Computed values

Task: estimate the r2SCAN result for Na2Cu2ZrS4 (C2/m).
Answer: energy above hull 1 meV/atom, cohesive energy 4.27 eV/atom and density 3.91 g/cm³

Task: estimate the r2SCAN+rVV10 result for Cs3US4 (Cmmm).
Answer: energy above hull 53 meV/atom, cohesive energy 4.13 eV/atom, density 4.58 g/cm³ and formation energy with spin-orbit coupling -1.564 eV/atom

Task: estimate the r2SCAN+rVV10 result for Cs2Li2PuTe4 (C2/m).
Answer: energy above hull 6 meV/atom, cohesive energy 3.34 eV/atom, density 5.40 g/cm³ and formation energy with spin-orbit coupling -1.283 eV/atom

Q: What does r2SCAN+rVV10 give for KNa2InCl4 (P2/m)?
A: The energy above hull is 57 meV/atom, the cohesive energy is 3.24 eV/atom and the density is 2.73 g/cm³.

Task: estimate the r2SCAN+rVV10 result for LiHgAsCl6 (C2).
Answer: energy above hull 57 meV/atom, cohesive energy 2.58 eV/atom, density 3.73 g/cm³ and formation energy with spin-orbit coupling -1.097 eV/atom

Task: estimate the r2SCAN+rVV10 result for C12H17PS (P1).
Answer: energy above hull 76 meV/atom, cohesive energy 4.59 eV/atom and density 1.25 g/cm³

Q: What does r2SCAN give for MgCoCrS4 (Imma)?
A: The energy above hull is 62 meV/atom, the cohesive energy is 4.09 eV/atom and the density is 3.53 g/cm³.

Q: What does r2SCAN+rVV10 give for K2PmScSe4 (P2/m) (remark: 4f levels left out)?
A: The energy above hull is 22 meV/atom and the density is 4.34 g/cm³.

Task: estimate the r2SCAN+rVV10 result for K2BaNpS4 (P2/m).
Answer: energy above hull 55 meV/atom, cohesive energy 4.55 eV/atom, density 4.15 g/cm³ and formation energy with spin-orbit coupling -1.895 eV/atom

Q: What does r2SCAN+rVV10 give for K3DySc2Te6 (C2/m) (remark: 4f levels left out)?
A: The energy above hull is 5 meV/atom, the density is 4.77 g/cm³ and the formation energy with spin-orbit coupling is -1.525 eV/atom.

Q: What does r2SCAN give for NdTbCu2O2Se2 (P4mm) (remark: 4f levels left out)?
A: The energy above hull is 7 meV/atom and the density is 7.58 g/cm³.

Q: What does r2SCAN+rVV10 give for Na4LaNp3Se8 (R-3m)?
A: The energy above hull is 0.0 meV/atom, the cohesive energy is 4.62 eV/atom, the density is 6.05 g/cm³ and the formation energy with spin-orbit coupling is -1.735 eV/atom.